* heidornite (Na2Ca3B5O8(SO4)2(OH)2Cl): r2SCAN constant-volume heat capacity at 50 K 86 J/(mol K), constant-volume heat capacity at 100 K 214 J/(mol K), constant-volume heat capacity at 200 K 380 J/(mol K), constant-volume heat capacity at 298 K 495 J/(mol K), constant-volume heat capacity at 600 K 676 J/(mol K), constant-volume heat capacity at 1000 K 752 J/(mol K)
* tetragonal AlCoNi2C [P4/mmm, #123]: PBEsol+DMFT electronic specific heat coefficient Cel/T 21.155 mJ/(mol K²)
* orthorhombic Mo2NiB2 [Immm, #71]: r2SCAN, quasi-harmonic to first order, at constant pressure, with the electrons' part, if any Cp(300 K) from r2SCAN 99.0 J/(mol K)
* orthorhombic WNiIrCo [Ama2, #40]: PBEsol+DMFT electronic specific heat coefficient Cel/T 10.292 mJ/(mol K²)